Simulation summary

B-Ta₂O₅ in No. 15, Ag at an interstitial site
functional: HSE06
remark: further charges may be stable
(2+/3+) triple donor level above the valence band: 0.90 eV
(2+/3+) triple donor level below the conduction band: 3.80 eV
(1+/2+) double donor level above the valence band: 1.21 eV
(1+/2+) double donor level below the conduction band: 3.50 eV

cotunnite-type CaH₂ in No. 62, Fe on the Ca site
functional: r2SCAN with HSE06 band edges
remark: further charges may be stable
(2+/4+) transition level above the valence band: 0.88 eV
(2+/4+) transition level below the conduction band: 3.18 eV
(1+/2+) double donor level above the valence band: 1.81 eV
(1+/2+) double donor level below the conduction band: 2.24 eV
(0/1+) donor level above the valence band: 1.99 eV
(0/1+) donor level below the conduction band: 2.06 eV

monoclinic ZrO2 in P21/c, C on O's site next to Ga on Zr's site
functional: PBE0
remark: the host may rearrange around C_O–Ga_Zr(+5); C_O–Ga_Zr(+5) may not be converged
(3+/5+) transition level above the valence band: 2.58 eV

Te2O5 in P21, C on O's site, site 2a at 0.03 0.65 0.1
functional: r2SCAN with HSE06 band edges
remark: further charges may be stable
(0/2+) transition level above the valence band: 1.59 eV
(0/2+) transition level below the conduction band: 1.57 eV
(2-/0) transition level above the valence band: 2.90 eV
(2-/0) transition level below the conduction band: 0.27 eV

InGeTe₃ in No. 162, Br on the Te site
functional: r2SCAN+rVV10 with HSE06 band edges
remark: further charges may be stable
(1-/1+) transition level above the valence band: 0.94 eV
(1-/1+) transition level below the conduction band: 0.11 eV

LuBiO₃ in No. 62, Zr on the Lu site
functional: HSE06
(1-/1+) transition level above the valence band: 2.77 eV
(1-/1+) transition level below the conduction band: 1.19 eV

hexagonal La₂O₃, F at an interstitial site
functional: r2SCAN with HSE06 band edges
(1-/1+) transition level above the valence band: 1.31 eV
(1-/1+) transition level below the conduction band: 3.97 eV

chalcopyrite In₀.₅Al₀.₅As, Mg on the In site
functional: r2SCAN+rVV10 with HSE06 band edges
(1-/0) acceptor level above the valence band: 0.04 eV
(1-/0) acceptor level below the conduction band: 1.60 eV

amorphous HfSiO4, Sb on Hf's site, mean over sites
functional: r2SCAN
remark: the same calculation in HSE06 failed its lab check; a learned potential made the glass
(0/1+) donor level above the valence band: 1.98 eV
(1-/0) acceptor level above the valence band: 1.40 eV
(1-/1+) transition level above the valence band: 1.69 eV

zircon-type ZrSiO₄, P–Al defect pair (P_Si–Al_Si)
functional: r2SCAN
(0/1+) donor level above the valence band: -0.12 eV
(2-/0) transition level above the valence band: 5.00 eV

CaF₂ in No. 225, H–Y defect pair (Hᵢ–Y_Ca)
functional: PBE0
remark: Y_Ca–H_i(+2) is lower with its parts further apart
(0/2+) transition level above the valence band: 5.78 eV

AgCuGa₂Se₄ in No. 82, Se vacancy defect
functional: DD-RSH-CAM
(0/2+) transition level above the valence band: 0.63 eV
(0/2+) transition level below the conduction band: 1.18 eV
(1-/0) acceptor level above the valence band: 1.61 eV
(1-/0) acceptor level below the conduction band: 0.21 eV

Y4Al2O9 in P21/c, interstitial O
functional: HSE06
(0/1+) donor level above the valence band: 0.92 eV
(0/1+) donor level below the conduction band: 5.20 eV
(2-/0) transition level above the valence band: 2.61 eV
(2-/0) transition level below the conduction band: 3.52 eV

Sr₂ZnP₂ in No. 36, Cr on the Zn site
functional: r2SCAN+rVV10 with HSE06 band edges
(1+/2+) double donor level above the valence band: 0.09 eV
(1+/2+) double donor level below the conduction band: 1.46 eV
(0/1+) donor level above the valence band: 0.38 eV
(0/1+) donor level below the conduction band: 1.17 eV
(1-/0) acceptor level above the valence band: 0.76 eV
(1-/0) acceptor level below the conduction band: 0.79 eV

double perovskite Ca₂MgWO₆, Mg vacancy defect
functional: r2SCAN with HSE06 band edges
remark: further charges may be stable
(2-/1-) double acceptor level above the valence band: 1.48 eV
(2-/1-) double acceptor level below the conduction band: 3.37 eV

marcasite FeS₂ in No. 58, Cl on the S site
functional: r2SCAN with HSE06 band edges
(0/1+) donor level above the valence band: 1.14 eV
(0/1+) donor level below the conduction band: 1.10 eV
(1-/0) acceptor level above the valence band: 1.73 eV
(1-/0) acceptor level below the conduction band: 0.50 eV

C-type Sc₂O₃, Mg at an interstitial site
functional: DD-RSH-CAM
remark: further charges may be stable
(1+/2+) double donor level above the valence band: 5.79 eV
(1+/2+) double donor level below the conduction band: 1.50 eV
(0/1+) donor level above the valence band: 6.16 eV
(0/1+) donor level below the conduction band: 1.13 eV

alpha-TeO₂ in No. 92, Cu at an interstitial site
functional: r2SCAN with HSE06 band edges
(2+/3+) triple donor level above the valence band: 0.23 eV
(2+/3+) triple donor level below the conduction band: 3.93 eV
(1+/2+) double donor level above the valence band: 1.48 eV
(1+/2+) double donor level below the conduction band: 2.68 eV
(1-/1+) transition level above the valence band: 2.86 eV
(1-/1+) transition level below the conduction band: 1.30 eV

BaIn₂Se₄ in No. 70, In vacancy defect, Wyckoff position 32h (0.09, 0.3, 0.25)
functional: HSE06
remark: further charges may be stable
(1+/2+) double donor level above the valence band: 0.25 eV
(1+/2+) double donor level below the conduction band: 2.42 eV
(1-/1+) transition level above the valence band: 1.38 eV
(1-/1+) transition level below the conduction band: 1.29 eV
(3-/1-) transition level above the valence band: 1.92 eV
(3-/1-) transition level below the conduction band: 0.75 eV

alphaII-VO(PO₄), Ti on the vanadium site
functional: r2SCAN+rVV10 with HSE06 band edges
remark: further charges may be stable
(1-/0) acceptor level above the valence band: 0.93 eV
(1-/0) acceptor level below the conduction band: 2.17 eV

Tm₃B₅O₁₂ in No. 53, O interstitial
functional: DD-RSH-CAM
remark: 4f levels left out
(2-/1-) double acceptor level above the valence band: 5.50 eV
(2-/1-) double acceptor level below the conduction band: 3.44 eV

AgHg2AlS4 in I-42m, Hg on Al's site
functional: HSE06
(1-/1+) transition level above the valence band: 0.52 eV
(1-/1+) transition level below the conduction band: 1.04 eV

LaBi₃Se₆ in No. 11, antisite Se on the Bi sublattice, at (0.97, 0.25, 0.69) on a 2e lattice site
functional: r2SCAN+rVV10 with HSE06 band edges
remark: further charges may be stable
(1-/1+) transition level above the valence band: 0.74 eV
(1-/1+) transition level below the conduction band: 0.84 eV

CuInSeS in Cc, Cu vacancy
functional: r2SCAN with HSE06 band edges
(1-/0) acceptor level above the valence band: 0.05 eV
(1-/0) acceptor level below the conduction band: 0.95 eV